Fe2Co3 in R-3m was studied in MACE-MPA-0 (machine-learned potential) (remark: not the ground state), where its volume of the conventional unit cell (hexagonal axes) equals 172.8 Å³ and its number of formula units Z equals 3. Within HSE06+D3, ordered BiAlTe1.5S1.5 in #6 is found to have a cell volume (10 atoms) of 268.4 Å³ and a volume per atom of 26.84 Å³. Pd3Al in #221 was studied in PBEsol, where its unit cell volume (Z = 1) equals 57.03 Å³. Ta2Ga in #194 was studied in LDA, where its conventional cell volume equals 96.78 Å³ and its number of atoms in the cell equals 6.